First-principles data

With DFT (r2SCAN), we obtain for ScTiCo$_4$Ga$_6$ in Amm2 a modulus of rigidity (Hill average) of 41.64 GPa, a VRH-averaged elastic modulus E of 112.9 GPa, an energy of mixing ΔE$_{mix}$ (reference states: ScCo$_2$Ga$_3$ and TiCo$_2$Ga$_3$, both in space group Cmcm) of 10.45 meV per atom, a ν$_{VRH}$ of 0.355, a polycrystalline longitudinal sound velocity of 5.043 km/s and an isotropic aggregate V$_S$ of 2.388 km/s. With PET-OMat-S (machine-learned potential), we obtain for MgCd3Se3Te in Amm2 a modulus of rigidity (Hill average) of 14.64 GPa, a VRH-averaged elastic modulus E of 39.30 GPa, a ν$_{VRH}$ of 0.343, a polycrystalline longitudinal sound velocity of 3.528 km/s, an isotropic aggregate V$_S$ of 1.727 km/s and a Θ$_D$ (elastic) of 184.4 K. With PET-OMat-S (machine-learned potential), we obtain for PtAuNi$_2$Si$_2$ in P3m1 a modulus of rigidity (Hill average) of 42.67 GPa, a VRH-averaged elastic modulus E of 116.1 GPa, a single-crystal elastic constant C11 of 230.3 GPa, a single-crystal elastic constant C12 of 125.8 GPa, a single-crystal elastic constant C13 of 107.0 GPa and a single-crystal elastic constant C33 of 148.8 GPa. With MACE-MPA-0 (machine-learned potential), we obtain for BaRuO3 in P21/m (on the lattice of SrRuO3) a modulus of rigidity (Hill average) of 49.02 GPa, a VRH-averaged elastic modulus E of 134.5 GPa, a ν$_{VRH}$ of 0.372, a polycrystalline longitudinal sound velocity of 5.859 km/s, an isotropic aggregate V$_S$ of 2.644 km/s and a Θ$_D$ (elastic) of 372.2 K. Calculations on FrAlS$_2$ in C2/c with PET-MAD-S 1.6+D3(BJ) (machine-learned potential) yield a modulus of rigidity (Hill average) of 9.04 GPa, a VRH-averaged elastic modulus E of 23.43 GPa, a ν$_{VRH}$ of 0.296, a polycrystalline longitudinal sound velocity of 2.775 km/s, an isotropic aggregate V$_S$ of 1.494 km/s and a Θ$_D$ (elastic) of 156.1 K. With SevenNet-0 (machine-learned potential), we obtain for YIn2AlN4 in Cmmm a modulus of rigidity (Hill average) of 79.17 GPa, a VRH-averaged elastic modulus E of 208.3 GPa, a ν$_{VRH}$ of 0.316, a polycrystalline longitudinal sound velocity of 6.591 km/s, an isotropic aggregate V$_S$ of 3.420 km/s and a Θ$_D$ (elastic) of 493.5 K. Calculations on BaSnN$_2$ in I$\bar{4}$2d with PET-OMAD-S (machine-learned potential) yield a modulus of rigidity (Hill average) of 29.28 GPa, a VRH-averaged elastic modulus E of 78.59 GPa, a single-crystal elastic constant C11 of 191.3 GPa, a single-crystal elastic constant C12 of 60.93 GPa, a single-crystal elastic constant C13 of 60.11 GPa and a single-crystal elastic constant C33 of 78.51 GPa. With MACE-MPA-0 (machine-learned potential), we obtain for LaRhGa in P-62m a modulus of rigidity (Hill average) of 30.66 GPa, a VRH-averaged elastic modulus E of 81.92 GPa, a single-crystal elastic constant C11 of 111.8 GPa, a single-crystal elastic constant C12 of 55.49 GPa, a single-crystal elastic constant C13 of 75.13 GPa and a single-crystal elastic constant C33 of 122.2 GPa. With PET-OMat-S (machine-learned potential), we obtain for MoNi$_2$Ga in P4/mmm a modulus of rigidity (Hill average) of 78.94 GPa, a VRH-averaged elastic modulus E of 208.1 GPa, a single-crystal elastic constant C11 of 303.2 GPa, a single-crystal elastic constant C12 of 116.8 GPa, a single-crystal elastic constant C13 of 160.4 GPa and a single-crystal elastic constant C33 of 234.8 GPa. With DFT-PBEsol, we obtain for copper indium sulfide in Pnma a modulus of rigidity (Hill average) of 28.88 GPa, a VRH-averaged elastic modulus E of 77.20 GPa, a ν$_{VRH}$ of 0.336, a polycrystalline longitudinal sound velocity of 4.722 km/s and an isotropic aggregate V$_S$ of 2.345 km/s. With Stillinger-Weber (force field), we obtain for CdHg3Se4 in R3m a modulus of rigidity (Hill average) of 21.52 GPa, a VRH-averaged elastic modulus E of 56.74 GPa, a single-crystal elastic constant C11 of 83.57 GPa, a single-crystal elastic constant C12 of 37.70 GPa, a single-crystal elastic constant C13 of 35.00 GPa and a single-crystal elastic constant C33 of 86.34 GPa. Calculations on Ca$_2$YAu$_2$AgIn$_3$ in Amm2 with MACE-MPA-0 (machine-learned potential) yield a modulus of rigidity (Hill average) of 22.93 GPa, a VRH-averaged elastic modulus E of 60.26 GPa, a ν$_{VRH}$ of 0.314, a polycrystalline longitudinal sound velocity of 3.305 km/s, an isotropic aggregate V$_S$ of 1.720 km/s and a Θ$_D$ (elastic) of 198.2 K. With MACE-MPA-0 (machine-learned potential), we obtain for Cu$_5$O$_8$ in F$\bar{4}$3m a modulus of rigidity (Hill average) of 28.69 GPa, a VRH-averaged elastic modulus E of 79.60 GPa, a single-crystal elastic constant C11 of 138.5 GPa, a single-crystal elastic constant C12 of 107.4 GPa, a single-crystal elastic constant C44 of 43.16 GPa and a ν$_{VRH}$ of 0.387. Calculations on Heusler MnFe$_2$Si with MACE-MPA-0 (machine-learned potential) yield a modulus of rigidity (Hill average) of 112.9 GPa, a VRH-averaged elastic modulus E of 282.6 GPa, a single-crystal elastic constant C11 of 287.6 GPa, a single-crystal elastic constant C12 of 140.9 GPa, a single-crystal elastic constant C44 of 150.6 GPa and a ν$_{VRH}$ of 0.252. Calculations on Hf$_6$N$_6$TeS$_2$ in P$\bar{3}$1m with DFT (r2SCAN) yield a modulus of rigidity (Hill average) of 84.47 GPa, a VRH-averaged elastic modulus E of 216.8 GPa, a single-crystal elastic constant C11 of 286.9 GPa, a single-crystal elastic constant C12 of 139.3 GPa and a single-crystal elastic constant C13 of 94.80 GPa. With DFT-PBEsol, we obtain for RbCdSbCl$_6$ in P312 a modulus of rigidity (Hill average) of 5.04 GPa, a VRH-averaged elastic modulus E of 13.53 GPa, a single-crystal elastic constant C11 of 28.43 GPa, a single-crystal elastic constant C12 of 17.54 GPa, a single-crystal elastic constant C13 of 10.66 GPa and a single-crystal elastic constant C33 of 12.69 GPa.